First-principles data

With EAM (force field), we obtain for Ni₅Pt₄ (space group I4/mmm, no. 139) a volume of the conventional unit cell of 222.1 Å³ and a number of formula units Z of 2.

With r²SCAN, we obtain for NaNb₈O₁₄ (space group Pbam, no. 55) a volume of the conventional unit cell (46 atoms) of 562.6 Å³ and a volume per atom of 12.23 Å³.

Calculations on IrOSc₃ (space group Cmcm, no. 63) with r²SCAN yield a volume of the conventional unit cell of 322.2 Å³ and a number of atoms in the cell of 20.

With r²SCAN, we obtain for BrCIP₂Sr₂ (space group Cm, no. 8) a volume of the conventional unit cell of 448.4 Å³, a number of formula units Z of 2 and a volume per atom of 32.03 Å³.

With r2SCAN+SOC, we obtain for HfO₈Sn₃ (space group P422, no. 89) a volume of the conventional unit cell of 133.5 Å³ and a number of atoms in the cell of 12.

With r²SCAN, we obtain for sodium oxide (space group Pn3̄m, no. 224) a volume of the conventional unit cell of 124.1 Å³, a number of atoms in the cell of 6 and a volume per atom of 20.69 Å³.

With r2SCAN+U, we obtain for MnO₆Si₂Zn (space group P2₁/c, no. 14) a volume of the conventional unit cell of 438.4 Å³, a number of formula units Z of 4 and a volume per atom of 10.96 Å³.

With r²SCAN, we obtain for LaPt₂Zn₂ (space group P4/mmm, no. 123) a volume of the conventional unit cell (5 atoms) of 97.95 Å³.

With HSEsol+SOC, we obtain for HgMg₃S₂Se₂ (space group Pmm2, no. 25) a volume of the conventional unit cell (8 atoms) of 196.6 Å³ and a volume per atom of 24.57 Å³.

Calculations on AsCaCuF (space group P4/nmm, no. 129) with GGA-PBEsol yield a volume of the conventional unit cell of 127.7 Å³ and a number of formula units Z of 2.

With DFT-LDA, we obtain for InN₄ScY₂ (space group P2/m, no. 10) a volume of the conventional unit cell of 102.9 Å³ and a number of atoms in the cell of 8.

With r²SCAN, we obtain for BaBiLiTe₃ (space group P2₁/m, no. 11) a volume of the conventional unit cell of 421.7 Å³, a number of formula units Z of 2 and a volume per atom of 35.14 Å³.

With DFT-LDA, we obtain for C₄HfSiTi₂ (space group P3m1, no. 156) a volume of the conventional unit cell of 100.6 Å³ and a number of atoms in the cell of 8.

With rVV10, we obtain for AsGaO2S (space group P4mm) a volume of the conventional unit cell of 74.93 Å³ and a number of atoms in the cell of 5.

Calculations on Rh2As2SeS (space group P21) with GGA-PBEsol yield a volume of the conventional unit cell of 199.4 Å³ and a number of formula units Z of 2.

With GGA-PBE, we obtain for Pb₄SeTe₃ (space group R3̄m, no. 166) a volume of the conventional unit cell (hexagonal axes) of 815.6 Å³ and a number of formula units Z of 3.

Calculations on Sr2Ca (space group R-3m) with HSE yield a volume of the conventional unit cell (hexagonal axes, Z = 3) of 476.8 Å³.

With HSEsol, we obtain for PRbS₃ (space group C222₁, no. 20) a volume of the conventional unit cell of 544.6 Å³, a number of atoms in the cell of 20 and a volume per atom of 27.23 Å³.

With r2SCAN+U, we obtain for MnBO3 (space group P-1) a volume of the conventional unit cell of 182.6 Å³, a number of formula units Z of 4 and a volume per atom of 9.130 Å³.

With GGA-PBE, we obtain for Ba₃O₉TaTi₂ (space group P4/mmm, no. 123) a volume of the conventional unit cell of 201.5 Å³ and a number of formula units Z of 1.

With r²SCAN, we obtain for Co₄FeZr (space group F4̄3m, no. 216) a volume of the conventional unit cell (Z = 4) of 305.8 Å³.

Calculations on hexagonal close-packed titanium with r²SCAN yield a volume of the conventional unit cell of 34.61 Å³, a number of atoms in the cell of 2 and a volume per atom of 17.31 Å³.

With PBE+D3(BJ), we obtain for SbGaSeTe2 (space group R3m) a volume of the conventional unit cell (hexagonal axes, Z = 3) of 405.0 Å³.

With GGA-PBEsol, we obtain for BaIrRhSi₂ (space group I4̄m2, no. 119) a volume of the conventional unit cell (Z = 2) of 196.3 Å³.